{"compound": "KSn₂Br₅", "space_group": "I4/mcm", "method": "r2SCAN+rVV10", "avg. on-site spring constant k of K [N/m]": 18, "avg. on-site spring constant k of Sn [N/m]": 58, "avg. on-site spring constant k of Br [N/m]": 44}
{"compound": "Ba4MgSi2N6", "space_group": "Fddd", "method": "r2SCAN meta-GGA", "avg. on-site spring constant k of Ba [N/m]": 91, "avg. on-site spring constant k of Mg [N/m]": 144, "avg. on-site spring constant k of Si [N/m]": 496, "avg. on-site spring constant k of N [N/m]": 219}
{"compound": "PbMnO(BO₃)", "space_group": "Pnma", "method": "r2SCAN+U", "avg. on-site spring constant k of Pb [N/m]": 116, "avg. on-site spring constant k of Mn [N/m]": 334, "avg. on-site spring constant k of B [N/m]": 585, "avg. on-site spring constant k of O [N/m]": 281}
{"compound": "Ca₂Ru₃O₈", "space_group": "C2/m", "method": "r2SCAN meta-GGA", "avg. on-site spring constant k of Ca [N/m]": 126, "avg. on-site spring constant k of Ru [N/m]": 457, "avg. on-site spring constant k of O [N/m]": 201}
{"compound": "Mn3Ni20P6", "space_group": "Fm-3m", "method": "r2SCAN meta-GGA", "avg. on-site spring constant k of Mn [N/m]": 87, "avg. on-site spring constant k of Ni [N/m]": 154, "avg. on-site spring constant k of P [N/m]": 281}
{"compound": "CsDyS2", "space_group": "P63/mmc", "method": "r2SCAN+rVV10", "avg. on-site spring constant k of Cs [N/m]": 41, "avg. on-site spring constant k of Dy [N/m]": 133, "avg. on-site spring constant k of S [N/m]": 95}
{"compound": "ZnBeS₂", "space_group": "R3m", "method": "r2SCAN meta-GGA", "avg. on-site spring constant k of Zn [N/m]": 138, "avg. on-site spring constant k of Be [N/m]": 113, "avg. on-site spring constant k of S [N/m]": 175}
{"compound": "NiCoP2O7", "space_group": "C2", "method": "r2SCAN+U", "avg. on-site spring constant k of Ni [N/m]": 171, "avg. on-site spring constant k of Co [N/m]": 145, "avg. on-site spring constant k of P [N/m]": 1003, "avg. on-site spring constant k of O [N/m]": 369}